[DFT (r2SCAN)] Zr4Co2In3Ga2 (P2/m): Co-site Vzz = 7.64 ×10²¹ V/m², ηQ(Co) = 0.51, Co quadrupolar coupling constant CQ (absolute value) = 77.6 MHz, maximum cobalt nuclear quadrupole resonance (NQR) frequency = 16.2 MHz, Ga-site Vzz = -6.62 ×10²¹ V/m², ηQ(Ga) = 0.08
[DFT (r2SCAN)] tetragonal RhNiMg4 (P4/mmm, #123): Ni-site Vzz = -2.74 ×10²¹ V/m², ηQ(Ni) = 0.00, Ni quadrupolar coupling constant CQ (absolute value) = 10.7 MHz, maximum nickel nuclear quadrupole resonance (NQR) frequency = 5.37 MHz, Rh-site Vzz = 4.77 ×10²¹ V/m², ηQ(Rh) = 0.00
[r²SCAN+rVV10] trigonal La2PI2 (P-3m1, #164): I-site Vzz = 2.88 ×10²¹ V/m², ηQ(I) = 0.00, I quadrupolar coupling constant CQ (absolute value) = 47.9 MHz, maximum iodine nuclear quadrupole resonance (NQR) frequency = 14.4 MHz
[r²SCAN+rVV10] triclinic C9H5ClN2OS (P-1, #2): O-site Vzz = 14.6 ×10²¹ V/m², ηQ(O) = 0.39, O quadrupolar coupling constant CQ (absolute value) = 9.05 MHz, maximum oxygen nuclear quadrupole resonance (NQR) frequency = 2.64 MHz, S-site Vzz = -25.2 ×10²¹ V/m², ηQ(S) = 0.73